Simulation summary

We ran r2SCAN+rVV10 on Ag2Ba2KLiTe6 (space group Pmmn) and found that its unit-cell volume is 735.6 Å³ and its number of formula units Z is 2.